First-principles data

Yb(SeO3)Cl (space group Pnma) (at 300 K) was studied in r2SCAN meta-GGA, where its 50% thermal conductivity accumulation frequency at 100 nm grain size equals 46 1/cm and its 90% thermal conductivity accumulation frequency at 100 nm grain size equals 165 1/cm.